First-principles data

formula & space group & theory & remark & result \\
\hline
LaCuAl$_{3}$ & I4mm & GGA-PBEsol & - & total magnetic moment 0.00 μB per formula unit \\
Gd$_{2}$Zn$_{2}$In & P4/mbm & GGA-PBEsol & another spin order may be lower & net magnetisation per formula unit 15.03 Bohr magnetons \\
SrCrO$_{2}$ & P4/mmm & vdW-DF2 & - & net magnetic moment 0.00 μB per formula unit \\
LiCuGa$_{2}$Te$_{4}$ & I$\bar{4}$ & HSE06+D3 & - & magnetic moment per formula unit 0.00 μB \\
SnNb$_{3}$S$_{6}$ & P6$_{3}$/mcm & r²SCAN & - & total spin moment 0.00 μB/formula unit \\
CdI2-type MnI$_{2}$ & - & HSEsol & not the ground state & total magnetic moment per formula unit 5.00 μB \\
CrOCl & Pmmn & revPBE+D3 & in its own antiferromagnetic order & magnetic moment per formula unit 0.00 μB \\
GaAlF$_{6}$ & R$\bar{3}$ & r²SCAN & - & net magnetisation per formula unit 0.00 Bohr magnetons \\
rock-salt AgI & - & r2SCAN+rVV10 & - & net moment 0.00 μB/formula unit \\
FeTeSe & P2$_{1}$3 & r²SCAN & - & magnetic moment 0.00 μB/formula unit \\
frankdicksonite (BaF$_{2}$) & - & HSE & - & magnetic moment 0.00 μB per formula unit \\
SrRh$_{2}$P$_{2}$ & I4/mmm & GGA-PBEsol & - & net moment 0.00 μB/formula unit \\